ScBAs2 [Amm2] was studied in DFT (PBEsol), where its unit-cell volume equals 555.3 Å³ and its number of formula units Z equals 8.
Within r2SCAN meta-GGA, Zr6Rh7Al16 [Fm-3m] is found to have a cell volume (116 atoms) of 1846 Å³.